DFT-HSE06 predicts that Sn2Sb2Te5 in #164 has a cell volume (Z = 1) of 300.8 Å³ and a volume per atom of 33.42 Å³.
r²SCAN+rVV10 predicts that Sr3TaAs3O in #62 has a volume of the conventional unit cell of 883.5 Å³ and a number of formula units Z of 4.
SevenNet-0 (machine-learned potential) predicts that HgMg3S3Se in P3m1 has a volume of the unit cell of 198.8 Å³ and a number of formula units Z of 1.
DFT (LDA) gives SnGeO4 in #65 a cell volume of 125.7 Å³, a number of formula units Z of 2 and a volume per atom of 10.48 Å³.
DFT-r2SCAN gives CaLuGaO4 in Pnma a unit-cell volume (28 atoms) of 381.4 Å³.
MACE-MPA-0 (machine-learned potential) gives Zr6C5N in #162 a cell volume V (Z = 1) of 154.5 Å³.
r²SCAN+rVV10 predicts that C10H16N8O3 in I41 has a unit cell volume of 1258 Å³, a number of formula units Z of 4 and a volume per atom of 8.500 Å³.
HSE12 predicts that CuAg2O in C2/m has a unit cell volume (16 atoms) of 224.1 Å³.
DFT-r2SCAN gives CaMn3Ge in #8 a cell volume V of 196.1 Å³, a number of atoms in the cell of 10 and a volume per atom of 19.61 Å³.
SevenNet-l3i5 (machine-learned potential) gives Gd6TaO12 in #148 a volume of the conventional unit cell (hexagonal axes) of 819.7 Å³ and a number of formula units Z of 3.
DFT-r2SCAN gives Ca2MgPbGe2 in #115 a unit-cell volume of 167.7 Å³ and a number of atoms in the cell of 6.
r²SCANh gives Cu2Mg28InAlO32 in #65 a unit cell volume (128 atoms) of 1201 Å³.
DFT-r2SCAN predicts that Al2PO5 in #2 has a cell volume V (Z = 2) of 155.5 Å³ and a volume per atom of 9.716 Å³.
r²SCAN+SOC gives SrAl2PtPb in I4mm a cell volume V (10 atoms) of 228.2 Å³.
LAK gives TaAlN in #129 a unit cell volume of 80.69 Å³ and a number of formula units Z of 2.
rev-vdW-DF2 gives SnPb2ZnSeTe3 in Pm a volume of the conventional unit cell of 264.6 Å³, a number of atoms in the cell of 8 and a volume per atom of 33.08 Å³.